| formula | symmetry | case | functional | surface electron affinity [eV] | observed |
|---|---|---|---|---|---|
| 21R-SiC | R3m | (01-12) surface plane, top layer C, then Si and C, from the bulk band edges | r2SCAN meta-GGA | 3.92 | SiC (6H, P63mc): surface electron affinity = 3.8 eV |